{"formula": "trigonal Ag2PbS2 (silver lead sulfide)", "sg": "P-3m1, #164", "xc": "HSE06", "conventional cell volume (5 atoms) [Å³]": 112.1}
{"formula": "orthorhombic Ag2SnSSe2", "sg": "Cmc2_1, #36", "xc": "HSE06", "unit-cell volume (24 atoms) [Å³]": 646.2, "volume per atom [Å³]": 26.93}
{"formula": "orthorhombic WTiO4 (tungsten titanium oxide)", "sg": "P2_12_12, #18", "xc": "MACE-MPA-0 (machine-learned potential)", "unit-cell volume (12 atoms) [Å³]": 136.1, "volume per atom [Å³]": 11.34}
{"formula": "CaSbBO5", "sg": "C2/c", "xc": "r2SCAN", "conventional cell volume (Z = 4) [Å³]": 345.9, "volume per atom [Å³]": 10.81}
{"formula": "iridarsenite (IrAs2)", "xc": "HSE06", "unit cell volume [Å³]": 208.3, "number of formula units Z": 4}
{"formula": "tetragonal MnCoAl2 intermetallic", "sg": "P4/mmm, #123", "xc": "PBEsol", "unit cell volume [Å³]": 47.09, "number of formula units Z": 1}
{"formula": "Tl4Sr8GaNb10ReO40", "sg": "P4/m", "xc": "r2SCAN", "unit cell volume (Z = 1) [Å³]": 929.3}
{"formula": "monoclinic GeBiInTe4", "sg": "P2, #3", "xc": "LDA", "cell volume V (14 atoms) [Å³]": 441.9}
{"formula": "magnesite (MgCO3)", "xc": "rSCAN", "unit-cell volume (hexagonal axes) [Å³]": 275.0, "number of atoms in the cell": 30}
{"formula": "rhombohedral Zr2Pt2GeSi", "sg": "R3m, #160", "xc": "PBEsol", "unit-cell volume (hexagonal axes) [Å³]": 340.8, "number of formula units Z": 3}
{"formula": "orthorhombic LaTaN3 (lanthanum tantalum nitride)", "sg": "Pbam, #55", "xc": "r2SCAN", "cell volume [Å³]": 273.8, "number of atoms in the cell": 20}
{"formula": "tetragonal Zr4TaC5 (zirconium tantalum carbide)", "sg": "I4/m, #87", "xc": "r2SCAN", "conventional cell volume [Å³]": 252.1, "number of formula units Z": 2, "volume per atom [Å³]": 12.61}
{"formula": "orthorhombic PbGaO(BO3)", "sg": "Pnma, #62", "xc": "r2SCAN", "volume of the conventional unit cell [Å³]": 344.1, "number of atoms in the cell": 28}
{"formula": "KLiGeCl6", "sg": "F-43m", "xc": "r2SCAN", "unit cell volume (Z = 4) [Å³]": 895.7}
{"formula": "tetragonal Sr2HgMoO6 (strontium mercury molybdenum oxide)", "sg": "I4/m, #87", "xc": "PBEsol", "conventional cell volume (Z = 2) [Å³]": 275.7, "volume per atom [Å³]": 13.78}
{"formula": "orthorhombic Cs2PbSn intermetallic", "sg": "Pmmn, #59", "xc": "r2SCAN", "cell volume [Å³]": 805.3, "number of formula units Z": 4}
{"formula": "cubic MgZrOsSn intermetallic", "sg": "F-43m, #216", "xc": "r2SCAN+rVV10", "volume of the unit cell [Å³]": 283.4, "number of formula units Z": 4, "volume per atom [Å³]": 17.71}
{"formula": "tetragonal Mg2TiCd intermetallic", "sg": "P4/mmm, #123", "xc": "MACE-MPA-0 (machine-learned potential)", "remark": "not the ground state", "unit-cell volume (Z = 1) [Å³]": 79.91}
{"formula": "triclinic Al2PAs", "sg": "P1, #1", "xc": "r2SCAN", "unit cell volume [Å³]": 173.1, "number of formula units Z": 2, "volume per atom [Å³]": 21.63}
{"formula": "D019 MoRh3", "sg": "P63/mmc", "xc": "PET-OMAD-S (machine-learned potential)", "conventional cell volume (Z = 2) [Å³]": 110.1}
{"formula": "hexagonal CsIrTe2 (cesium iridium telluride)", "sg": "P6_3/mmc, #194", "xc": "HSE06", "unit cell volume (8 atoms) [Å³]": 244.8}
{"formula": "monoclinic AgBi2Se3Cl", "sg": "P2_1/m, #11", "xc": "r2SCAN+rVV10", "unit cell volume [Å³]": 355.9, "number of atoms in the cell": 14}
{"formula": "stromeyerite (AgCuS)", "xc": "r2SCAN", "cell volume [Å³]": 220.2, "number of formula units Z": 4}
{"formula": "rock-salt SnSe", "sg": "Fm-3m", "xc": "PBE", "unit-cell volume [Å³]": 222.6, "number of atoms in the cell": 8, "volume per atom [Å³]": 27.83}
{"formula": "cubic VMn2Rh intermetallic", "sg": "Fm-3m, #225", "xc": "PBE", "conventional cell volume [Å³]": 214.6, "number of formula units Z": 4}
{"formula": "Lu5YCu4", "sg": "P4/mmm", "xc": "r2SCAN", "unit cell volume [Å³]": 214.6, "number of formula units Z": 1}
{"formula": "L21 CrCo2In", "xc": "r2SCAN", "unit cell volume [Å³]": 209.5, "number of atoms in the cell": 16}
{"formula": "monoclinic Ti2SBr2", "sg": "C2/m, #12", "xc": "r2SCAN", "volume of the unit cell [Å³]": 221.4, "number of atoms in the cell": 10, "volume per atom [Å³]": 22.14}
{"formula": "tetragonal Ag2ZnGeTe4", "sg": "I-4, #82", "xc": "PBEsol", "unit cell volume (16 atoms) [Å³]": 473.6}
{"formula": "Cd3S2Te", "sg": "C2/c", "xc": "PBEsol", "conventional cell volume [Å³]": 533.0, "number of atoms in the cell": 24, "volume per atom [Å³]": 22.21}
{"formula": "KAcThTe4S2", "sg": "I4mm", "xc": "r2SCAN+rVV10", "cell volume V [Å³]": 553.5, "number of atoms in the cell": 18, "volume per atom [Å³]": 30.75}
{"formula": "rhombohedral Ba2InAl intermetallic", "sg": "R3m, #160", "xc": "r2SCAN", "cell volume V (hexagonal axes) [Å³]": 539.9, "number of formula units Z": 3}